DFT results

## rutile tin(IV) oxide in #136, H_{i}
the study of a defect in DD-RSH-CAM (with r²SCAN's lattice and size correction) results
formation energy of interstitial H⁺ at the valence-band top, from H2 gas, by DD-RSH-CAM: -3.11 eV